{"formula": "orthorhombic NbPt2", "sg": "Immm", "xc": "DFT (PBEsol)", "volume of the conventional unit cell [Å³]": 93.25, "number of atoms in the cell": 6}
{"formula": "triclinic Ca2As2O7", "sg": "P-1", "xc": "r2SCAN+rVV10", "unit cell volume [Å³]": 282.0, "number of formula units Z": 2}